Simulation summary

We ran r2SCAN+U on Sr₂Ca₆Mn₈O₂₃ (space group Pmm2, No. 25) and found that its Mn 3d PDOS per atom integrated over occupied states is 4.8, its occupied Mn 3d band center relative to the Fermi level is -4.74 eV, its O 2p PDOS per atom integrated over occupied states is 5.1 and its occupied O 2p band center relative to the Fermi level is -3.42 eV.